Formula; Symmetry; System; Theory; Result
orthorhombic ordered Ga0.5Al0.5N; Pmc2_1, No. 26; -2% biaxial strain in the (001) plane; HLE17; calculated energy gap 3.68 eV
monoclinic cesium bismuth telluride; C2/m, No. 12; -; PBE+D3; E_f -0.36 eV atom⁻¹
rhombohedral Hf1 O12 S3 Zn1; R3c, No. 161; -; r2SCAN; "number of 2p electrons per oxygen atom in filled states 4.9; oxygen 2p band centre (filled states only, valence band top at zero) -3.07 eV"
monoclinic C9H18S2Te; P2_1, No. 4; -; r2SCAN+rVV10; "m*_DOS (electrons) 4.3 m0; effective density of states in the conduction band at 300 K 2.2e+20 cm^-3; splitting between the lowest and second-lowest conduction bands 0.09 eV; effective mass of a hole (m*_h) 5.8 m0; hole density-of-states effective mass 7.6 m0; valence band effective density of states N_v at 300 K 5.3e+20 cm^-3"
monoclinic Co4 Pt9 Ti11; P2/m, No. 10; -; r2SCAN; "magnitude of the Co spin magnetic moment with spin-orbit coupling 0.46 Bohr magnetons; total m_s (with SOC) 2.33 μB per formula unit"
monoclinic Ge3 Pd1 Y3; C2/m, No. 12; -; r2SCAN; "electric field gradient V_zz at Pd 5.59 ×10²¹ V/m²; quadrupole asymmetry parameter for palladium 0.08; absolute value of eQV_zz/h at the palladium nucleus 89.2 MHz; highest-frequency Pd NQR line 26.7 MHz"
orthorhombic Ca1 Si4 Y2 Zn4; Immm, No. 71; -; r2SCAN; "interband part of Im ε(ω) at a photon energy of 0.5 eV 23; interband part of Im ε(ω) at a photon energy of 0.75 eV 22; interband part of Im ε(ω) at a photon energy of 1 eV 17; interband part of Im ε(ω) at a photon energy of 1.25 eV 19; interband part of Im ε(ω) at a photon energy of 1.5 eV 21; interband part of Im ε(ω) at a photon energy of 2 eV 18"
Y3Ni2Al7; R-3m; -; r2SCAN; "number of 4d electrons per yttrium atom in filled states 2.2; normalized first moment of the occupied Y 4d projected density of states about E_F -1.94 eV; number of 3d electrons per nickel atom in filled states 9.0; normalized first moment of the occupied Ni 3d projected density of states about E_F -1.95 eV; number of 3p electrons per aluminum atom in filled states 2.3; normalized first moment of the occupied Al 3p projected density of states about E_F -3.18 eV"
trigonal diniobium carbide; P-3m1, No. 164; +1.5% biaxial strain in the (10-10) plane; AM05; volume 14.1 Å³ per atom
monoclinic Na1 O6 V1 W1; Cm, No. 8; -; r2SCAN; "number of 3d electrons per vanadium atom in filled states 2.9; vanadium 3d band centre (filled states only, valence band top at zero) -2.78 eV; number of 5d electrons per tungsten atom in filled states 3.1; tungsten 5d band centre (filled states only, valence band top at zero) -3.93 eV; number of 2p electrons per oxygen atom in filled states 4.8; oxygen 2p band centre (filled states only, valence band top at zero) -2.12 eV"
monoclinic F1 O3 Se1 Y1; P2_1/m, No. 11; +1.5% uniaxial strain along [100]; r2SCAN; "lowest q = 0 optical phonon frequency ν_opt (minus sign if imaginary) 49.00 cm⁻¹; one-third of the trace of the high-frequency dielectric tensor 2.806; direction-averaged n(0) 1.675"
TiNiAuAl; F-43m; -; r2SCAN; "interband part of Im ε(ω) at a photon energy of 3 eV 17; interband part of Im ε(ω) at a photon energy of 5 eV 8.8"